DFT-r2SCAN predicts that MoPd$_3$ in R$\bar{3}$m has a r2SCAN square-wire resistivity ρ (w = 8 nm, T = 300 K, any SOC correction included) of 17.9 μΩ·cm, a τ$_{Drude}$ (300 K, r2SCAN, SOC-corrected where applicable) of 6.8 fs, a phonon contribution to the resistivity at 77 K from Ziman's formula with the r2SCAN functional and any spin-orbit coupling (SOC) correction of 2.94 μΩ·cm, a Drude plasma energy at the r2SCAN level, with any correction for the spin-orbit interaction of 6.74 eV, a r2SCAN phonon-limited temperature coefficient of resistivity α at 300 K with any correction for spin-orbit coupling of 0.352 % per K and a ρ$_{max}$/ρ$_{min}$ over directions (r2SCAN, SOC-corrected where applicable) of 2.61.
DFT-r2SCAN gives Zr$_3$GeO in Cmcm a r2SCAN square-wire resistivity ρ (w = 8 nm, T = 300 K, any SOC correction included) of 47.8 μΩ·cm, a τ$_{Drude}$ (300 K, r2SCAN, SOC-corrected where applicable) of 13.0 fs, a phonon contribution to the resistivity at 77 K from Ziman's formula with the r2SCAN functional and any spin-orbit coupling (SOC) correction of 4.98 μΩ·cm, a Drude plasma energy at the r2SCAN level, with any correction for the spin-orbit interaction of 3.01 eV, a r2SCAN phonon-limited temperature coefficient of resistivity α at 300 K with any correction for spin-orbit coupling of 0.388 % per K and a maximum-to-minimum directional resistivity ratio of 3.14.